When 1T-HfS<sub>2</sub> (P-3m1) is calculated with r²SCAN+rVV10, the cell volume V (Z = 1) is 67.11 Å³.
We ran MACE-MPA-0 (machine-learned potential) on ZnHfO3 (Pnma) and found that its cell volume (Z = 4) is 231.3 Å³.